First-principles data

CdAl2C (P63/mmc) | r²SCAN | unit cell volume 115.3 Å³ | number of atoms in the cell 8 | volume per atom 14.41 Å³
cubic CsSrCl3 (Pm-3m) | GGA-PBE | unit cell volume (Z = 1) 187.3 Å³
cubic RbNaCu2H4 (#216) | LDA | unit cell volume 407.0 Å³ | number of formula units Z 4 | volume per atom 12.72 Å³
Mo2ReIr2B3 (P3m1) | r²SCAN | unit cell volume (Z = 1) 95.44 Å³
orthorhombic FeCoC2 (#26) | SevenNet-0 (machine-learned potential) (remark: doubtful: it relaxed to a cell whose proportions differ from the given one's by over 8%) | unit cell volume 58.06 Å³ | number of formula units Z 2
orthorhombic NiHPO4·H2O (#36) | r2SCAN+U | unit cell volume 405.6 Å³ | number of formula units Z 4
rhombohedral RbRhSe2 (#160) | PET-MAD-S 1.6+D3(BJ) (machine-learned potential) | unit cell volume (hexagonal axes) 283.4 Å³ | number of atoms in the cell 12
Sr (P63/mmc) | GGA-PBEsol | unit cell volume 208.4 Å³ | number of atoms in the cell 4
orthorhombic PdSn3 (#64) | GGA-PBEsol | unit cell volume 716.8 Å³ | number of formula units Z 8 | volume per atom 22.40 Å³
cubic Ni7Zn (#225) | MACE-MPA-0 (machine-learned potential) | unit cell volume (32 atoms) 356.7 Å³ | volume per atom 11.15 Å³
tetragonal Pd2CuGa (#123) | HSE12s | unit cell volume 55.53 Å³ | number of atoms in the cell 4 | volume per atom 13.88 Å³
orthorhombic Ir3Ni3Cd2 (#47) | r2SCAN+rVV10 | unit cell volume 111.4 Å³ | number of atoms in the cell 8 | volume per atom 13.92 Å³
CuScCl4 (I41/a) | r2SCAN+D4 | unit cell volume 484.3 Å³ | number of formula units Z 4
orthorhombic K2Na2Li2Te5 (#44) | r²SCAN | unit cell volume 691.0 Å³ | number of atoms in the cell 22
monoclinic SnCd3Se2Te2 (#12) | PET-OMAD-S (machine-learned potential) | unit cell volume 408.1 Å³ | number of atoms in the cell 16 | volume per atom 25.50 Å³
orthorhombic Cu2ZnTiS4 (#31) | r²SCAN | unit cell volume 302.3 Å³ | number of atoms in the cell 16
monoclinic ZrNbTe4 (#12) | r2SCAN+rVV10 | unit cell volume 345.1 Å³ | number of formula units Z 2
tetragonal BaAg2As2 (#123) | HSE06 | unit cell volume (5 atoms) 119.5 Å³
ZrTaN2 (P63/mmc) | r²SCAN | unit cell volume (8 atoms) 89.92 Å³
triclinic Rb2AuI3Br2 (#2) | r²SCAN | unit cell volume 331.1 Å³ | number of atoms in the cell 8
orthorhombic Y2Ru2In (#71) | r²SCAN | unit cell volume (10 atoms) 214.3 Å³ | volume per atom 21.43 Å³
rhombohedral Ti6Ni7 (#166) | r²SCAN | unit cell volume (hexagonal axes, Z = 3) 505.8 Å³
β1-Cu3Al | GGA-PBE | unit cell volume 200.6 Å³ | number of atoms in the cell 16 | volume per atom 12.54 Å³
monoclinic Ti2NbO5 (#12) | r2SCAN+U | unit cell volume (Z = 4) 376.0 Å³
TaNbRh2In (Cmcm) | PET-OMat-S (machine-learned potential) | unit cell volume 344.9 Å³ | number of formula units Z 4 | volume per atom 17.25 Å³
orthorhombic HfZr2TaSi4 (#47) | GGA-PBE | unit cell volume (Z = 1) 139.5 Å³
Sc2AlSb3 (P-6m2) | GGA-PBEsol | unit cell volume 147.0 Å³ | number of formula units Z 1
monoclinic MnAu4 (#12) | GGA-PBEsol (remark: not the ground state) | unit cell volume (10 atoms) 164.3 Å³
tetragonal Rb2ScCl5 (#123) | r2SCAN+D3(BJ)-ATM+SOC | unit cell volume 255.1 Å³ | number of formula units Z 1
monoclinic Cu2NiO2 (#15) | r2SCAN+U | unit cell volume 250.8 Å³ | number of formula units Z 4
Ba2TiTaO6 (P4/mmm) | SevenNet-0 (machine-learned potential) | unit cell volume 137.4 Å³ | number of formula units Z 1 | volume per atom 13.74 Å³
tetragonal copper niobium sulfide (Cu3NbS4) (#82) | r²SCAN | unit cell volume 321.8 Å³ | number of formula units Z 2